Computed values

Compound & Space group & Case & Theory & E(0/+) - E$_{VBM}$ [eV] & E$_{CBM}$ - E(0/+) [eV] \\
\hline
CaS$_{4}$Sc$_{2}$ & Pnma & Zr-for-Sc substitution, Wyck. 4c, x/a = 0.09, y/b = 0.25, z/c = 0.9 & DD-RSH-CAM & 2.33 & 0.35 \\